* Cs2HgGeTe4 (I-42m, no. 121): vdW-DF3-opt2 net magnetic moment μ 0.00 μ_B/atom
* cesium dibromochloride (P63/mmc, no. 194): HSE06+D3 net magnetic moment μ 0.00 μ_B/atom
* CaBi2Te4 (R-3m, no. 166): r²SCAN+rVV10 net magnetic moment μ 0.00 μ_B/atom
* Mn3CdO4 (R-3m, no. 166): HSE06 net magnetic moment μ 0.00 μ_B/atom
* CrRuTe3 (Pm): r²SCAN+rVV10 (remark: the magnetic order is undecided) net magnetic moment μ 0.67 μ_B/atom
* La11Cu4Zn9 (Cmmm, no. 65): r2SCAN net magnetic moment μ 0.00 μ_B/atom
* Y2UC3 (C2/m, no. 12): HSE06 net magnetic moment μ 0.00 μ_B/atom
* YSc2 (R-3m, no. 166): r2SCAN net magnetic moment μ 0.00 μ_B/atom